Calculated properties

SrPd₂O₄ (#88), double counting: following, kelvin: 600 / PBEsol+DMFT at 600 K, paramagnetic / DMFT spectral gap in the paramagnetic state: 0.0 eV / m*/m_band (DMFT): 1.2 / DMFT electronic specific heat coefficient per formula unit: 13.5 mJ/(mol K²) / largest long-lived local moment along one axis in paramagnetic DMFT: 0.2 Bohr magnetons / largest DMFT instantaneous on-site magnetic moment (z component): 1.15 Bohr magnetons
Hf₃CoRh₂As₃ (#156) / r2SCAN meta-GGA / calculated density: 10.73 g/cm^3 / cohesive energy per atom: 5.78 eV/atom